r²SCAN predicts that the Y2CdTe(010) surface [Cmcm] (slab: large) has an Ead of Cl using r²SCAN of -1.67 eV.